Computed values

We ran PBE on calcium bromide chloride (P2/m, #10) (biaxial ε_∥ = +2.4%, (001) plane) and found that its mean electron mass is 0.67 electron masses. When cubic boron monoarsenide (biaxial ε_∥ = +2%, (001) plane) is calculated with GLLB-SC, the mean electron mass is 0.30 electron masses. When rock-salt strontium monoxide (biaxial ε_∥ = +1%, (111) plane) is calculated with PBEsol+D3(BJ), the mean electron mass is 0.50 electron masses. As measured, unstrained SrO (Fm-3m) has an electron mass of 0.77 m_e (polaron, Hall mobility). When InB3N4 (P-43m, #215) (biaxial ε_∥ = +0.75%, (001) plane) is calculated with PBE, the mean electron mass is 0.92 electron masses. We ran rVV10 on a sheet of WMoO6 (Pmn21) (2 layers) and found that its mean electron mass is 0.53 electron masses. When rock-salt lithium chloride (Fm-3m, #225) is calculated with WC, the mean electron mass is 0.46 electron masses. When CrRbO2 (R-3m, #166) is calculated with r²SCAN+U+rVV10, the mean electron mass is 0.65 electron masses. We ran PBEsol on ordered Hf0.25Ti0.75NiSn (P-43m, #215) and found that its mean electron mass is 0.67 electron masses.